Cs2U3O8(TeO3)2 [P-1] by DFT (r2SCAN) → VB1–VB2 splitting 0.30 eV
LiVF<sub>6</sub> [C2/m] by DFT (r2SCAN) → VB1–VB2 splitting 0.07 eV
Fr<sub>3</sub>GaF<sub>6</sub> [Fm-3m] by DFT (r2SCAN) → VB1–VB2 splitting 0.00 eV
Rb<sub>3</sub>VTeSe<sub>3</sub> [R3m] by r²SCAN+rVV10 → VB1–VB2 splitting 0.03 eV
Fr<sub>2</sub>PtH<sub>6</sub> [Fm-3m] by DFT (r2SCAN) → VB1–VB2 splitting 0.00 eV
C14H11NO2S [P-1] by r²SCAN+rVV10 → VB1–VB2 splitting 0.00 eV
La<sub>4</sub>O<sub>4</sub>Te<sub>3</sub> [Amm2] by DFT (r2SCAN) → VB1–VB2 splitting 0.00 eV
C<sub>20</sub>H<sub>16</sub>ClNO [P-1] by r²SCAN+rVV10 → VB1–VB2 splitting 0.00 eV
AgAsS<sub>2</sub> [P2<sub>1</sub>] by DFT (r2SCAN) → VB1–VB2 splitting 0.29 eV
TlAgMgF<sub>6</sub> [P4<sub>2</sub>nm] by DFT (r2SCAN) → VB1–VB2 splitting 0.00 eV
C17H16N2O4 [P-1] by r²SCAN+rVV10 → VB1–VB2 splitting 0.01 eV
RhAsS [Pca21] by DFT (r2SCAN) → VB1–VB2 splitting 0.00 eV
K<sub>2</sub>NaInSb<sub>2</sub> [Cmce] by r²SCAN+rVV10 → VB1–VB2 splitting 0.05 eV
VFe<sub>4</sub>AlSi<sub>2</sub> [R-3m] by DFT (r2SCAN) → VB1–VB2 splitting 0.00 eV
C15H17O4P [P21] by r²SCAN+rVV10 → VB1–VB2 splitting 0.03 eV
NaSbCl2F4 [P42/m] by DFT (r2SCAN) → VB1–VB2 splitting 0.00 eV